Q: What does r2SCAN+rVV10 give for Im-3m V(110) on Im-3m Cs(110)?
A: The interface separation energy is 0.995 J m-2, the minimum distance across the interface d_min is 3.49 Å and the contact potential difference is 2.78 eV.

Task: estimate the r2SCAN+rVV10 result for the half-Heusler VFeSb(100)/rock-salt magnesium oxide (100) interface.
Answer: interface separation energy 1.13 J m-2, minimum distance across the interface d_min 1.92 Å and interface dipole 0.961 eV

Task: estimate the r2SCAN+rVV10 result for the orthorhombic strontium bismuth tantalate (100)/cubic potassium tantalate (100) interface.
Answer: interface separation energy 1.02 J m-2, minimum distance across the interface d_min 2.13 Å and interface dipole 2.41 eV

Q: What does r2SCAN+rVV10 give for the orthorhombic iron diselenide (010)/orthorhombic Sr2SnS4(010) interface?
A: The interface separation energy is 0.54 J m-2, the minimum distance across the interface d_min is 2.35 Å and the interface dipole is 1.47 eV.

Q: What does r2SCAN+rVV10 give for the rhombohedral yttrium oxyfluoride (0001)/rhombohedral Bi2Te2Se(0001) interface?
A: The interface separation energy is 0.23 J m-2, the minimum distance across the interface d_min is 3.15 Å and the interface dipole is -0.11 eV.

Q: What does r2SCAN+rVV10 give for P42/nmc Nb4O5(201) on R-3m Th3N4(0001) (remark: this method failed a lab check: work of separation)?
A: The interface separation energy is 1.78 J m-2.

Q: What does r2SCAN+rVV10 give for Pm-3m AuZn(111) on P-3m1 HfTe2(0001)?
A: The interface separation energy is 0.635 J m-2, the minimum distance across the interface d_min is 2.87 Å and the contact potential difference is -0.177 eV.

Task: estimate the r2SCAN+rVV10 result for the B2 HoRh(110)/orthorhombic thallium iodide (010) interface (remark: this method failed a lab check: work of separation).
Answer: interface separation energy 1.06 J m-2

Q: What does r2SCAN+rVV10 give for the fcc platinum(100)/rhombohedral cadmium cyanamide (01-12) interface (remark: this method failed a lab check: work of separation)?
A: The interface separation energy is 1.32 J m-2.

Task: estimate the r2SCAN+rVV10 result for nickel(111) in contact with vanadium monoboride (101) (remark: this method failed its lab check).
Answer: work of interfacial separation per unit area 4.31 J m-2, adhesion work (no more than twice the surface energy of the metal) 4.31 J m-2 and Young contact angle θY 42 deg

Task: estimate the r2SCAN+rVV10 result for the titanium disilicide (010) [Cmcm]/hexagonal zinc oxide (10-10) interface (remark: this method failed a lab check: work of separation).
Answer: interface separation energy 2.07 J m-2

Q: What does r2SCAN+rVV10 give for Pm-3m Mg3NF3(100) on Pm-3m SrZrO3(100)?
A: The interface separation energy is 2.55 J m-2, the minimum distance across the interface d_min is 2.15 Å and the interface dipole is 0.565 eV.

Task: estimate the r2SCAN+rVV10 result for the pyrochlore calcium pyroniobate (110)/cubic cadmium selenide (110) interface.
Answer: interface separation energy 0.365 J m-2, minimum distance across the interface d_min 2.27 Å and interface dipole -0.366 eV

Task: estimate the r2SCAN+rVV10 result for the fcc silver(100)/cubic rubidium hexachloroplatinate (111) interface, fit 2 (remark: this method failed a lab check: work of separation).
Answer: interface separation energy 0.625 J m-2

Q: What does r2SCAN+rVV10 give for F-43m ZnSe(110) on Pm-3m Ca3BiN(110)?
A: The interface separation energy is 0.58 J m-2 and the minimum distance across the interface d_min is 2.68 Å.

Q: What does r2SCAN+rVV10 give for the rhombohedral gallium oxide (01-12)/β-TeO3(01-12) interface, fit 2?
A: The interface separation energy is 2.36 J m-2, the minimum distance across the interface d_min is 1.88 Å and the interface dipole is -2.19 eV.

Q: What does r2SCAN+rVV10 give for vanadium(110) in contact with C-terminated Ti3AlC(001)?
A: The work of interfacial separation per unit area is 4.50 J m-2, the adhesion work (no more than twice the surface energy of the metal) is 4.50 J m-2, the Young contact angle θY is 57.3 deg and the interfacial separation is 1.62 Å.

Task: estimate the r2SCAN+rVV10 result for the tetragonal BaNb4O6(001)/fcc lead(111) interface.
Answer: interface separation energy 0.84 J m-2, minimum distance across the interface d_min 3.05 Å and contact potential difference -0.39 eV

Task: estimate the r2SCAN+rVV10 result for R-3m SrCN2(11-20) on Pnma Ca2Si(100).
Answer: interface separation energy 0.91 J m-2, minimum distance across the interface d_min 2.30 Å and interface dipole -0.68 eV

Q: What does r2SCAN+rVV10 give for Al(111) on CoSi(110) (FeSi structure) (remark: this method failed its lab check)?
A: The work of interfacial separation per unit area is 2.35 J m-2, the adhesion work (no more than twice the surface energy of the metal) is 2.06 J m-2 and the Young contact angle θY is 0 deg.

Q: What does r2SCAN+rVV10 give for Pm-3m KZnF3(100) on F-43m AlP(110)?
A: The interface separation energy is 1.59 J m-2, the minimum distance across the interface d_min is 1.72 Å and the interface dipole is -0.802 eV.

Task: estimate the r2SCAN+rVV10 result for the cubic scandium trialuminide (110)/tetragonal tin dioxide (100) interface (remark: this method failed a lab check: work of separation).
Answer: interface separation energy 3.00 J m-2

Q: What does r2SCAN+rVV10 give for the Ruddlesden-Popper Ca3Ti2O7(100)/cubic zinc selenide (110) interface, fit 2?
A: The interface separation energy is 0.715 J m-2, the minimum distance across the interface d_min is 2.02 Å and the interface dipole is -3.02 eV.

Q: What does r2SCAN+rVV10 give for the tetragonal barium tungstate (101)/rhombohedral indium monoselenide (0001) interface?
A: The interface separation energy is 0.23 J m-2, the minimum distance across the interface d_min is 3.10 Å and the interface dipole is -0.28 eV.